r²SCAN+rVV10 run on CsNaYCl5 (space group C2/c) finished: nearest neighbours (Y–Cl) = 2.62 Å, nearest neighbours (Na–Cl) = 2.64 Å, nearest neighbours (Cs–Cl) = 3.41 Å
DFT (r2SCAN) run on ordered ScIn0.5Al0.5 (space group Cmmm, orthorhombic) finished: nearest neighbours (Sc–Al) = 3.07 Å, nearest neighbours (Sc–In) = 3.07 Å